Formula & Space group & Functional & Remark & Highest zone-center phonon [cm⁻¹] \\
\hline
Nb-Ru-Fe compound NbRu$_2$Fe & #123 & SevenNet-l3i5 (machine-learned potential) & without LO-TO splitting & 284 \\